DFT results

tetragonal Al3Sc2 (space group P4/m)
functional: PBEsol
volume: 18.3 Å3/atom

trigonal CrFeCu2O4 (space group P-3m1)
functional: r2SCAN+U
m_h (∥ ab): 1.7 m0
c-axis hole effective mass: 5.5 m0

triclinic C9H6N2O (space group P-1)
functional: r2SCAN+rVV10
volume: 10.6 Å3/atom

TlBaMnBr5 (space group C2/c)
functional: r2SCAN+U+rVV10
manganese 3d band centre (filled states only, valence band top at zero): -2.81 eV
bromine 4p occupation number per atom: 5.6
bromine 4p band centre (filled states only, valence band top at zero): -1.28 eV

MgAg2GeS4 (space group I-42m)
functional: LDA
bulk elastic modulus: 70 GPa

orthorhombic Mo4Nb3Ta (space group Pmmm)
functional: r²SCAN
DOS at the Fermi level (SOC included): 0.56 per eV per atom

orthorhombic Ca3GeS4 (space group Pmm2)
functional: LDA
harmonic average of the effective mass of holes over crystal directions: 0.526 m0
G_H: 40.39 GPa
E_Hill: 100.3 GPa
Voigt-Reuss-Hill Poisson ratio ν_VRH: 0.241
longitudinal wave speed c_L in a polycrystal: 6.160 km s⁻¹

tetragonal PtSiP2 (space group P-4m2)
functional: PBEsol
E_form: -0.35 eV atom⁻¹

orthorhombic RhFe5 (space group Cmmm)
functional: r²SCAN
C11: 303 GPa
C12: 106 GPa
C13: 157 GPa
C22: 318 GPa
C23: 155 GPa
C33: 265 GPa

tetragonal Ga2ZnRh4Ni (space group P4/mmm)
functional: r²SCAN
volume-normalised absorption cross-section of a small spherical particle in water over 400–700 nm: 15 μm²/μm³
volume-normalised absorption cross-section of a small spherical particle in water over 700–1350 nm: 4.3 μm²/μm³

tetragonal Cu2Mg2Ba (space group I4/mmm), lattice parameters set to CaMg2Cu2 values
functional: HSE06
lowest optical phonon frequency at Γ (imaginary shown as negative): 109.3 1/cm

orthorhombic ZnY2S (space group Cmcm)
functional: r²SCAN
unscreened free-electron (Drude) plasma energy: 3.29 eV
smallest eigenvalue of the unscreened plasma frequency tensor: 2.43 eV
localized surface plasmon resonance quality factor −ε_1/ε_2 at 633 nm: 0.86
solar absorptance α_s (opaque): 42 %
light transmittance τ_v of a 10 nm layer: 53 %
average interband contribution to Im(ε) in the 800–2500 nm range: 33

trigonal BaCa(CO3)2 (barium calcium carbonate) (space group P321), free carriers (electrons)
functional: r2SCAN+SOC
Seebeck coefficient (1e+18 cm⁻³ doping, 300 K): -501 μV/K
Seebeck coefficient (1e+19 cm⁻³ doping, 300 K): -305 μV/K
Seebeck coefficient (1e+20 cm⁻³ doping, 300 K): -129 μV/K
Seebeck coefficient (1e+21 cm⁻³ doping, 300 K): -29 μV/K

Pd2Pt3Cu (space group P-3m1)
functional: r²SCAN
bulk modulus of elasticity: 215 GPa

Li8Ba4Fe4Al4As11P (space group Cmm2), double counting: fixed, bands: r2scan, kelvin: 600
functional: r2SCAN+DMFT at 600 K with a fixed double counting, paramagnetic
DMFT gap in the paramagnetic phase: 0.0 eV
maximum single-axis long-lived local moment of the paramagnetic phase from DMFT: 1.01 μ_B
maximum root-mean-square z component of the instantaneous local moment in DMFT: 2.11 μ_B

trigonal Cs2PoO3 (space group P-3)
functional: r2SCAN+rVV10
E_form: -1.47 eV atom⁻¹

orthorhombic In2Ge2Ga2Te5Se (space group Amm2)
functional: PBEsol
density of states within about 0.4 eV of the Fermi energy: 0.375 states/eV per atom
Γ-point frequency of the computational cell's topmost phonon branch: 149.4 1/cm

hexagonal W3N (space group P6322)
functional: vdW-DF3-opt2
density of states within about 0.2 eV of the Fermi energy: 0.543 states/eV per atom

tetragonal Al4GaAg3Sr2 (space group P-4m2), point defect Zr(Sr), doped with 12.5% zirconium
functional: PBEsol
density of states within about 0.4 eV of the Fermi energy: 0.438 states/eV per atom

tetragonal ZnMgSe2 (space group P-4m2)
functional: r2SCAN+rVV10
√⟨u²⟩ per Cartesian component for Mg at 0 K: 0.060 Å
√⟨u²⟩ per Cartesian component for Zn at 0 K: 0.050 Å
√⟨u²⟩ per Cartesian component for Se at 0 K: 0.044 Å

thortveitite-type scandium pyrogermanate, point defect V(O), 2c site (0, 0, 0.5)
functional: DD-RSH-CAM
remark: The perfect crystal gains by a distortion that a defect or a carrier set off in another calculation, so it is probably unstable at 0 K, and these numbers are for the undistorted form
transition level ε(+2/0) measured from the VBM: 4.53 eV
transition level ε(+2/0) measured down from the CBM: 3.51 eV

hexagonal Sn2InIr6B3 (space group P-62m)
functional: r²SCAN
E_form: -0.27 eV atom⁻¹

monoclinic GeBr2F10 (space group P21/c)
functional: r2SCAN+rVV10 shifted to the HSE06 gap
RI (long-wavelength limit): 1.62
high-frequency relative permittivity: 2.62
refractive index n (λ = 589 nm): 1.64
Δn(λ → ∞): 0.217
birefringence at 589 nm: 0.232
ν_d: 40

a-Al0.7B0.3O1.5/GaN heterojunction
functional: dielectric-dependent PBE0
remark: a learned potential made the glass
calculated insulator band gap: 8.160 eV